At the r²SCAN level, Y₂PdZnO₆ (space group R3̄) shows a unit-cell volume (hexagonal axes, Z = 3) of 348.7 Å³.